First-principles data

Within r2SCAN, harmonic, WOsB2 [P-6m2] is found to have a top-to-bottom frequency ratio of the lowest-lying gap in the r2SCAN phonon spectrum (set to 1 in the absence of a gap) of 2.07, a ZPVE (r²SCAN) of 72.0 meV atom⁻¹ and an entropy of lattice vibrations at 298 K at the r2SCAN level of 73.6 J/(mol K).

hexagonal BeIr [P-6m2, no. 187] was studied in r2SCAN, harmonic, where its top-to-bottom frequency ratio of the lowest-lying gap in the r2SCAN phonon spectrum (set to 1 in the absence of a gap) equals 1.60, its ZPVE (r²SCAN) equals 53.0 meV atom⁻¹ and its entropy of lattice vibrations at 298 K at the r2SCAN level equals 49.6 J/(mol K).